First-principles data

cadmium ferrite (CdFe$_2$O$_4$); vdW-DF-cx; spin contribution to the Fe magnetic moment 3.57 μ_B
BiOF (Pnma); DFT (r2SCAN); b-axis hole effective mass 1.9 m0; hole effective mass along the a axis 4.7 m0; c-axis hole mass m$_h$,c 6.8 m0
trigonal In$_5$Al$_3$P$_5$As$_3$ (No. 156), Se replacing As (site 1 of 3), 1 out of 9; DFT-PBEsol; substitutional energy 0.1 eV
hexagonal ZrFeSb (No. 186); r²SCAN+SOC; net magnetization 0.4 μB/atom
hexagonal TmAgGe (No. 189); DFT (r2SCAN); formation enthalpy -0.7 eV atom⁻¹
gallium nitride, Ga–In complex (Ga$_\text{i}$–In$_\text{Ga}$); DFT (r2SCAN); pair binding energy (In$_\text{Ga}^{×}$ + Ga$_\text{i}^{•••}$ ⇌ (In$_\text{Ga}$-Ga$_\text{i}$)$^{•••}$, isolated defects minus complex) 0.17 eV; pair binding energy (In$_\text{Ga}^{×}$ + Ga$_\text{i}^{•}$ ⇌ (In$_\text{Ga}$-Ga$_\text{i}$)$^{•}$, isolated defects minus complex) 0.15 eV
orthorhombic Gd$_7$YO$_{12}$ (No. 24); DFT (r2SCAN); oxygen 2p occupation number per atom 4.9; centroid of the occupied O 2p PDOS (E$_{VBM}$ = 0) -1.59 eV
rhombohedral Ba$_4$IrO$_6$ (No. 167); DFT (r2SCAN); net magnetization 0.0 μB/atom
tetragonal ErAgS$_2$ (No. 109), electron carriers; r²SCAN + SOC; Seebeck coefficient at 300 K and a carrier concentration of 1e+18 cm⁻³ -332 uV/K; Seebeck coefficient at 300 K and a carrier concentration of 1e+19 cm⁻³ -151 uV/K; Seebeck coefficient at 300 K and a carrier concentration of 1e+20 cm⁻³ -41 uV/K; Seebeck coefficient at 300 K and a carrier concentration of 1e+21 cm⁻³ -53 uV/K
CaRhIn4 (Pmma); DFT (r2SCAN); product of resistivity and electron mean free path along the least favourable axis 41.9 ×10⁻¹⁶ Ω m²
cubic ZnNiCr$_4$S$_8$ (No. 216); DFT (r2SCAN); average spin moment m$_s$ per Ni site including the moments it induces 1.67 μ_B; average spin moment m$_s$ per Cr site including the moments it induces 2.92 μ_B
tetragonal Er$_2$Au$_2$In (No. 127); DFT (r2SCAN); N(E$_F$) 0.55 per eV per atom